Computed values

r²SCAN gives the orthorhombic Hf2NiSbSi4Te (010) surface (Cmmm) (remark: on (010), next to Hf and Sb) an activation barrier Ea for dissociative adsorption of H2(g) calculated with the r2SCAN functional of 1.42 eV, a r2SCAN transition-state energy for H2 dissociation of 1.42 eV and a final-state energy for H2 dissociation onto adjacent sites (r2SCAN) of 1.10 eV.